DFT results

HSE06 run on monoclinic Ga2 Ge1 Na2 O6 (C2/m, no. 12), Ga_Ge (remark: further charges may be stable) finished: (0/-1) thermodynamic transition level above the valence band edge = 0.85 eV, (0/-1) thermodynamic transition level below the conduction band edge = 4.30 eV
DD-RSH-CAM run on ZnInAlO4 (Cmcm), N on O's site, site 8g at 0.24 0.51 0.25 finished: (+1/0) thermodynamic transition level above the valence band edge = 0.25 eV, (+1/0) thermodynamic transition level below the conduction band edge = 4.63 eV, (0/-1) thermodynamic transition level above the valence band edge = 2.57 eV, (0/-1) thermodynamic transition level below the conduction band edge = 2.32 eV
r2SCAN+rVV10 with HSE06 band edges run on monoclinic bismuth(III) selenide (C2/m, no. 12), Va_Se, site 4i at 0.43 0 0.14 (remark: further charges may be stable) finished: (+2/0) thermodynamic transition level above the valence band edge = 0.75 eV, (+2/0) thermodynamic transition level below the conduction band edge = 0.09 eV
r2SCAN with HSE06 band edges run on orthorhombic lithium triniobate (Cmcm, no. 63), Li_Nb, site 4c at 0 0.26 0.25 finished: (0/-1) thermodynamic transition level above the valence band edge = 2.32 eV, (0/-1) thermodynamic transition level below the conduction band edge = 1.83 eV
r2SCAN+rVV10 with HSE06 band edges run on trigonal As2 Ge2 Te5 (P3̄m1, no. 164), Va_Te, site 2d at 1/3 2/3 0.41 (remark: further charges may be stable) finished: (+2/+1) thermodynamic transition level above the valence band edge = 0.06 eV, (+2/+1) thermodynamic transition level below the conduction band edge = 0.42 eV, (+1/0) thermodynamic transition level above the valence band edge = 0.35 eV, (+1/0) thermodynamic transition level below the conduction band edge = 0.13 eV
r2SCAN with HSE06 band edges run on orthorhombic ordered Ba₀.₂₅Sr₀.₇₅O (Cmmm, no. 65), Cl_O, site 4i at 0 0.26 0 (remark: further charges may be stable) finished: (+1/0) thermodynamic transition level above the valence band edge = 4.16 eV, (+1/0) thermodynamic transition level below the conduction band edge = 0.01 eV
DD-RSH-CAM run on monoclinic C₄H₄BrN₂NaO₃ (C2/c, no. 15), Va_C, site 8f at 0.21 0.05 0.67 finished: (+2/+1) thermodynamic transition level above the valence band edge = 0.86 eV, (+2/+1) thermodynamic transition level below the conduction band edge = 5.91 eV, (+1/0) thermodynamic transition level above the valence band edge = 1.45 eV, (+1/0) thermodynamic transition level below the conduction band edge = 5.32 eV, (0/-1) thermodynamic transition level above the valence band edge = 6.23 eV, (0/-1) thermodynamic transition level below the conduction band edge = 0.55 eV
HSE06 run on M-fergusonite lutetium niobate, Va_Lu finished: (-1/-3) thermodynamic transition level above the valence band edge = 1.42 eV, (-1/-3) thermodynamic transition level below the conduction band edge = 3.81 eV
r2SCAN with HSE06 band edges run on orthorhombic Cd1 Cu2 Ge1 S2 Se2 (Fmm2, no. 42), Al_Ge finished: (0/-1) thermodynamic transition level above the valence band edge = 0.05 eV, (0/-1) thermodynamic transition level below the conduction band edge = 1.17 eV
r2SCAN+rVV10 with HSE06 band edges run on MgZnSe2 (Cm), Mg vacancy, site 2a at 0 0 0 finished: (-1/-2) thermodynamic transition level above the valence band edge = 1.60 eV, (-1/-2) thermodynamic transition level below the conduction band edge = 1.39 eV
HSE06 run on zinc-blende silicon carbide, P_Si-Va_C complex finished: (+3/+2) thermodynamic transition level above the valence band edge = 0.68 eV, (+3/+2) thermodynamic transition level below the conduction band edge = 1.54 eV, (+2/+1) thermodynamic transition level above the valence band edge = 1.09 eV, (+2/+1) thermodynamic transition level below the conduction band edge = 1.14 eV, (+1/0) thermodynamic transition level above the valence band edge = 2.10 eV, (+1/0) thermodynamic transition level below the conduction band edge = 0.12 eV
r2SCAN+rVV10 with HSE06 band edges run on tetragonal As4 Mg2 Si1 Sn1 (I4̄, no. 82), Va_Sn (remark: further charges may be stable) finished: (+2/+1) thermodynamic transition level above the valence band edge = 0.49 eV, (+2/+1) thermodynamic transition level below the conduction band edge = 1.40 eV, (+1/0) thermodynamic transition level above the valence band edge = 0.63 eV, (+1/0) thermodynamic transition level below the conduction band edge = 1.26 eV
r2SCAN with HSE06 band edges run on delafossite CuRhO₂ (R3̄m, no. 166), Cuᵢ finished: (+1/0) thermodynamic transition level above the valence band edge = 2.19 eV, (+1/0) thermodynamic transition level below the conduction band edge = 0.06 eV
HSE06 run on MgCN2 (P63/mmc), S on N's site finished: (-2/-3) thermodynamic transition level above the valence band edge = 4.79 eV, (-2/-3) thermodynamic transition level below the conduction band edge = 0.18 eV
r2SCAN with HSE06 band edges run on BaSr2GaO4F (I4/mcm), V on Ga's site (remark: further charges may be stable) finished: (+2/+1) thermodynamic transition level above the valence band edge = 2.76 eV, (+2/+1) thermodynamic transition level below the conduction band edge = 2.97 eV, (+1/0) thermodynamic transition level above the valence band edge = 3.75 eV, (+1/0) thermodynamic transition level below the conduction band edge = 1.98 eV, (0/-1) thermodynamic transition level above the valence band edge = 5.03 eV, (0/-1) thermodynamic transition level below the conduction band edge = 0.70 eV
HSE06 run on triclinic calcium hafnium titanium oxide CaHfTi₂O₇ (P1̄, no. 2), Nb_Hf, site 2i at 0.5 0.76 0.97 finished: (+1/0) thermodynamic transition level above the valence band edge = 3.85 eV, (+1/0) thermodynamic transition level below the conduction band edge = 0.78 eV
r2SCAN with HSE06 band edges run on RbYO2 (R-3m), O vacancy (remark: further charges may be stable) finished: (+2/+1) thermodynamic transition level above the valence band edge = 2.65 eV, (+2/+1) thermodynamic transition level below the conduction band edge = 2.51 eV, (+1/0) thermodynamic transition level above the valence band edge = 4.23 eV, (+1/0) thermodynamic transition level below the conduction band edge = 0.93 eV
r2SCAN with HSE06 band edges run on monoclinic Cu10 S13 Te4 (Cm, no. 8), Te_Cu, site 2a at 0 0 0 finished: (+1/0) thermodynamic transition level above the valence band edge = 0.47 eV, (+1/0) thermodynamic transition level below the conduction band edge = 0.78 eV, (0/-1) thermodynamic transition level above the valence band edge = 1.02 eV, (0/-1) thermodynamic transition level below the conduction band edge = 0.23 eV
HSE06 run on monoclinic As2 Ge1 O4 (P2₁/c, no. 14), Va_O, site 4e at 0.46 0.11 0.75 (remark: further charges may be stable) finished: (+2/0) thermodynamic transition level above the valence band edge = 1.05 eV, (+2/0) thermodynamic transition level below the conduction band edge = 2.93 eV
r2SCAN run on non-crystalline Al₃NO₃, Au_Al, mean over sites (remark: the same calculation in HSE06 failed its lab check in oxides; a learned potential made the glass) finished: (+1/0) thermodynamic transition level above the valence band edge = 0.50 eV, (0/-1) thermodynamic transition level above the valence band edge = 1.88 eV, (-1/-2) thermodynamic transition level above the valence band edge = 2.00 eV, (0/-2) thermodynamic transition level above the valence band edge = 1.94 eV
r2SCAN with HSE06 band edges run on BaCu2SnS4 (P3121), N on S's site, site 6c at 0.11 0.77 0.5 finished: (0/-1) thermodynamic transition level above the valence band edge = 0.79 eV, (0/-1) thermodynamic transition level below the conduction band edge = 0.82 eV
r2SCAN+rVV10 with HSE06 band edges run on orthorhombic C₁₀H₈CdN₆S₂ (Cmce, no. 64), Va_H, site 16g at 0.11 0.2 0.06 finished: (+1/-1) thermodynamic transition level above the valence band edge = 1.64 eV, (+1/-1) thermodynamic transition level below the conduction band edge = 1.51 eV
r2SCAN+rVV10 with HSE06 band edges run on K2GeAs2 (Ibam), K vacancy (remark: further charges may be stable) finished: (0/-1) thermodynamic transition level above the valence band edge = 0.27 eV, (0/-1) thermodynamic transition level below the conduction band edge = 1.30 eV
HSE06 run on tetragonal Ca2 O20 Si8 Th1 (I422, no. 97), Li_Ca (remark: further charges may be stable) finished: (0/-1) thermodynamic transition level above the valence band edge = 1.11 eV, (0/-1) thermodynamic transition level below the conduction band edge = 5.68 eV
HSE06 run on spinel Y₂MgS₄, Sᵢ finished: (+2/+1) thermodynamic transition level above the valence band edge = 0.50 eV, (+2/+1) thermodynamic transition level below the conduction band edge = 2.29 eV, (+1/0) thermodynamic transition level above the valence band edge = 0.62 eV, (+1/0) thermodynamic transition level below the conduction band edge = 2.16 eV, (0/-2) thermodynamic transition level above the valence band edge = 2.78 eV, (0/-2) thermodynamic transition level below the conduction band edge = 0.00 eV
DD-RSH-CAM run on AgCuInGaTe4 (I-4), Ag vacancy finished: (0/-1) thermodynamic transition level above the valence band edge = 0.03 eV, (0/-1) thermodynamic transition level below the conduction band edge = 1.37 eV
DD-RSH-CAM run on orthorhombic strontium trisulfide (Aea2, no. 41), As_S, site 4a at 0 0 0.46 finished: (+1/0) thermodynamic transition level above the valence band edge = 0.17 eV, (+1/0) thermodynamic transition level below the conduction band edge = 2.50 eV, (0/-1) thermodynamic transition level above the valence band edge = 1.37 eV, (0/-1) thermodynamic transition level below the conduction band edge = 1.30 eV
r2SCAN run on diamond cubic Si (Fd-3m), Sn on Si's site next to interstitial Ni (remark: Sn_Si–Ni_i(0) is lower with its parts further apart) finished: (+1/0) thermodynamic transition level above the valence band edge = -0.06 eV
HSE06 run on tetragonal Al2 Mg1 N4 Si1 (I4̄2m, no. 121), Al_Si finished: (0/-1) thermodynamic transition level above the valence band edge = 0.90 eV, (0/-1) thermodynamic transition level below the conduction band edge = 3.58 eV
r2SCAN with HSE06 band edges run on half-Heusler yttrium platinum antimonide, Ge_Sb finished: (0/-1) thermodynamic transition level above the valence band edge = 0.01 eV, (0/-1) thermodynamic transition level below the conduction band edge = 0.78 eV
HSE06 run on alpha-quartz silica, Hᵢ finished: (+1/-1) thermodynamic transition level above the valence band edge = 5.12 eV, (+1/-1) thermodynamic transition level below the conduction band edge = 2.66 eV
PBE0 run on wurtzite ZnO (P63mc), N on O's site next to Na on Zn's site (remark: at or just beyond a band edge in HSE06) finished: (-1/-2) thermodynamic transition level above the valence band edge = 3.22 eV, (-1/-2) thermodynamic transition level below the conduction band edge = -0.01 eV